Calculated properties

[r²SCAN+rVV10] Ba7As3 (P63mc): cohesive energy = 3.49 eV/atom, density = 4.66 g/cm³
[r2SCAN] Ti4CoSi (P4/mcc): cohesive energy = 5.09 eV/atom, density = 5.10 g/cm³
[r2SCAN] HgCrPoO6 (C2/c, monoclinic): cohesive energy = 3.67 eV/atom, density = 6.96 g/cm³, formation energy with spin-orbit coupling = -1.023 eV/atom
[r2SCAN] Ba2SrAl intermetallic (P4/mmm, tetragonal): cohesive energy = 2.43 eV/atom, density = 3.34 g/cm³